Q: What does r2SCAN+U give for TiMnLiO4 (C2/c, No. 15)?
A: The unit cell volume is 296.5 Å³ and the number of atoms in the cell is 28.

Task: estimate the LAK result for CdMgLi2 (Fm-3m, No. 225).
Answer: volume of the conventional unit cell (16 atoms) 309.8 Å³

Task: estimate the r2SCAN+D3 result for Ti2N2BrCl (Pmmn).
Answer: unit cell volume 208.4 Å³ and number of formula units Z 2

Task: estimate the r2SCAN+rVV10 result for NbOBr3 (P-421m, No. 113).
Answer: volume of the conventional unit cell 520.4 Å³, number of atoms in the cell 20 and volume per atom 26.02 Å³

Task: estimate the r2SCAN result for AuAlS2 (I-42d).
Answer: unit cell volume 333.2 Å³ and number of formula units Z 4

Q: What does r2SCAN give for MoCr2O7 (Cm, No. 8)?
A: The conventional cell volume (Z = 2) is 237.0 Å³.

Q: What does PBEsol give for BiYLi2Te4 (P2/m, No. 10)?
A: The volume of the conventional unit cell is 224.6 Å³, the number of formula units Z is 1 and the volume per atom is 28.07 Å³.

Task: estimate the r2SCAN result for B2 ZnCu.
Answer: conventional cell volume (2 atoms) 24.86 Å³

Q: What does r2SCAN give for Sc2CoAl4Ge2 (I4/mmm)?
A: The unit cell volume is 302.3 Å³, the number of formula units Z is 2 and the volume per atom is 16.80 Å³.

Q: What does PBE give for Ta3BN (Pnma)?
A: The conventional cell volume is 253.4 Å³ and the number of atoms in the cell is 20.

Task: estimate the SevenNet-l3i5 (machine-learned potential) result for Cu4Ca2Te3Se (Cm, No. 8).
Answer: cell volume 463.1 Å³ and number of formula units Z 2

Q: What does PBEsol give for LiNaH2 (P4/mmm, No. 123)?
A: The cell volume V is 44.30 Å³ and the number of formula units Z is 1.